When ErRuGa3 [Pm-3m] is calculated with r2SCAN, the average Bader charge of Er is 1.52 e, the average Bader charge of Ru is -1.01 e and the average Bader charge of Ga is -0.17 e.
When KAmSiS4 [P2_1, #4] is calculated with r²SCAN+rVV10, the average Bader charge of K is 0.85 e, the average Bader charge of Am is 1.81 e, the average Bader charge of Si is 2.71 e and the average Bader charge of S is -1.34 e.
When Mn2Te3 (manganese telluride) [P6_3/mcm, #193] is calculated with r2SCAN, the average Bader charge of Mn is 0.92 e and the average Bader charge of Te is -0.62 e.
We ran r2SCAN on Ca2Mg2Cu intermetallic [Ibam, #72] and found that its average Bader charge of Ca is 1.18 e, its average Bader charge of Mg is -0.11 e and its average Bader charge of Cu is -2.14 e.
We ran r²SCAN+U+rVV10 on Tl2Cu3(AsF6)F6 [R-3m, #166] and found that its average Bader charge of Tl is 0.90 e, its average Bader charge of Cu is 1.22 e, its average Bader charge of As is 3.25 e and its average Bader charge of F is -0.72 e.
We ran r2SCAN on Na2Ca4ZrNbSi4O17F [P21] and found that its average Bader charge of F is -0.86 e.
When Ni3InGa2 intermetallic [P6/mmm, #191] is calculated with r2SCAN, the average Bader charge of Ni is -0.37 e, the average Bader charge of In is 0.54 e and the average Bader charge of Ga is 0.28 e.
When Sr4Pt2Al3 [C2/m] is calculated with r2SCAN, the average Bader charge of Sr is 1.20 e, the average Bader charge of Pt is -2.95 e and the average Bader charge of Al is 0.37 e.
When SrNb(BO3)2 [P-1, #2] is calculated with r2SCAN, the average Bader charge of Sr is 1.70 e, the average Bader charge of Nb is 2.59 e, the average Bader charge of B is 2.42 e and the average Bader charge of O is -1.52 e.
When Ca4Ag3In [Pmm2] is calculated with r2SCAN, the average Bader charge of Ca is 1.34 e, the average Bader charge of Ag is -1.35 e and the average Bader charge of In is -1.32 e.
We ran r2SCAN on TiCo2Pt intermetallic [P4/mmm, #123] and found that its average Bader charge of Ti is 1.51 e, its average Bader charge of Co is -0.10 e and its average Bader charge of Pt is -1.31 e.
When PON3H6 [P2_1/c, #14] is calculated with r²SCAN+rVV10, the average Bader charge of P is 3.72 e, the average Bader charge of O is -1.55 e, the average Bader charge of N is -1.65 e and the average Bader charge of H is 0.46 e.
When Zr8Fe2Rh [C2/m] is calculated with r2SCAN, the average Bader charge of Zr is 0.81 e, the average Bader charge of Fe is -2.04 e and the average Bader charge of Rh is -2.40 e.
We ran r2SCAN on Ca2AgAl7 intermetallic [P-4m2, #115] and found that its average Bader charge of Ca is 1.37 e, its average Bader charge of Ag is -1.40 e and its average Bader charge of Al is -0.19 e.
We ran r2SCAN on ScHfRuRh [F-43m] and found that its average Bader charge of Sc is 1.57 e, its average Bader charge of Hf is 1.57 e, its average Bader charge of Ru is -1.54 e and its average Bader charge of Rh is -1.60 e.
When TiPt7Si2 (titanium platinum silicide) [I4/mmm, #139] is calculated with r2SCAN, the average Bader charge of Ti is 1.73 e, the average Bader charge of Pt is -0.70 e and the average Bader charge of Si is 1.60 e.
We ran r²SCAN+U+rVV10 on Cs2CuHgBr6 (cesium copper mercury bromide) [I4/mmm, #139] and found that its average Bader charge of Cs is 0.86 e, its average Bader charge of Cu is 0.78 e, its average Bader charge of Hg is 0.71 e and its average Bader charge of Br is -0.54 e.
We ran r²SCAN+U+rVV10 on MgV6O5F19 [P1, #1] and found that its average Bader charge of Mg is 1.80 e, its average Bader charge of V is 2.43 e, its average Bader charge of O is -0.84 e and its average Bader charge of F is -0.64 e.
When YMg4Ga2 [P42/mnm] is calculated with r2SCAN, the average Bader charge of Y is 1.59 e and the average Bader charge of Ga is -3.16 e.
When Fe2Ni6Ge (iron nickel germanide) [C2/m, #12] is calculated with r2SCAN, the average Bader charge of Fe is 0.49 e, the average Bader charge of Ni is -0.16 e and the average Bader charge of Ge is -0.03 e.
We ran r2SCAN on La6CmO12 [R-3, #148] and found that its average Bader charge of La is 2.14 e, its average Bader charge of Cm is 2.40 e and its average Bader charge of O is -1.27 e.
When Sr8Bi5Se (strontium bismuth selenide) [I-4, #82] is calculated with r²SCAN+rVV10, the average Bader charge of Sr is 1.37 e, the average Bader charge of Bi is -1.88 e and the average Bader charge of Se is -1.57 e.
When AgZnAl4 intermetallic [C2/m, #12] is calculated with r2SCAN, the average Bader charge of Ag is -0.76 e, the average Bader charge of Zn is -0.22 e and the average Bader charge of Al is 0.25 e.
We ran r²SCAN+U+rVV10 on Fe2RuBr8 (iron ruthenium bromide) [C2/m, #12] and found that its average Bader charge of Fe is 1.35 e, its average Bader charge of Ru is 0.78 e and its average Bader charge of Br is -0.44 e.